Simulation summary

Calculations on CdO2Zn (space group P-4m2, No. 115) with r2SCAN meta-GGA yield a B/G of 5.04, a P-wave velocity VP of 5.05 km/s, a transverse sound velocity of 2.00 km/s, a vm of 2.27 km/s, a Debye characteristic temperature of 281 K and a κ_min of 0.87 W/(m K). Calculations on Nb2PdW (space group Cmmm, No. 65) with r2SCAN meta-GGA (remark: metallic, and in good metals electrons carry most of the heat) yield a B/G of 3.06, a P-wave velocity VP of 5.14 km/s, a transverse sound velocity of 2.45 km/s, a vm of 2.76 km/s, a Debye characteristic temperature of 322 K and a κ_min of 0.86 W/(m K). With r2SCAN meta-GGA, we obtain for CaCu4Ge2 (space group R-3m, No. 166) (remark: metallic, and in good metals electrons carry most of the heat) a B/G of 2.31, a P-wave velocity VP of 4.64 km/s, a transverse sound velocity of 2.43 km/s, a vm of 2.72 km/s, a Debye characteristic temperature of 321 K and a κ_min of 0.83 W/(m K). With r2SCAN meta-GGA, we obtain for SrRu2O6 (space group P-31m) a B/G of 2.42, a P-wave velocity VP of 5.59 km/s, a transverse sound velocity of 2.88 km/s, a vm of 3.23 km/s, a Debye characteristic temperature of 401 K and a κ_min of 1.1 W/(m K). Calculations on MnNi2Pd (space group P4/mmm, No. 123) with r2SCAN meta-GGA (remark: metallic, and in good metals electrons carry most of the heat) yield a B/G of 2.04, a P-wave velocity VP of 5.62 km/s, a transverse sound velocity of 3.06 km/s, a vm of 3.41 km/s, a Debye characteristic temperature of 438 K and a κ_min of 1.2 W/(m K). With r2SCAN meta-GGA, we obtain for ScTi9N9 (space group P-1) (remark: metallic, and in good metals electrons carry most of the heat) a B/G of 1.52, a P-wave velocity VP of 9.69 km/s, a transverse sound velocity of 5.74 km/s, a vm of 6.36 km/s, a Debye characteristic temperature of 875 K and a κ_min of 2.5 W/(m K). With r2SCAN meta-GGA, we obtain for Al2Cu3PdTi2 (space group P-4m2, No. 115) (remark: metallic, and in good metals electrons carry most of the heat) a B/G of 2.67, a P-wave velocity VP of 5.89 km/s, a transverse sound velocity of 2.94 km/s, a vm of 3.30 km/s, a Debye characteristic temperature of 410 K and a κ_min of 1.1 W/(m K). With r2SCAN+rVV10, we obtain for Ga4MnSe8Zn (space group P-4, No. 81) a B/G of 1.77, a P-wave velocity VP of 3.92 km/s, a transverse sound velocity of 2.23 km/s, a vm of 2.48 km/s, a Debye characteristic temperature of 255 K and a κ_min of 0.56 W/(m K).